First-principles data

revPBE gives HfO2 (P42/nmc) a unit cell volume of 68.73 Å³ and a number of formula units Z of 2.
DFT-r2SCAN gives NaCaTa2O6 (Cmmm) a volume of the unit cell (20 atoms) of 242.2 Å³ and a volume per atom of 12.11 Å³.